DFT results

Ge2NdRh2 [No. 139], (001) slab, Nd termination above Ge and, on the other side, Ge termination above 2 Rh by r2SCAN => average surface formation energy 1.25 J m-2, average isotropic surface stress (positive = tensile) 0.1 N/m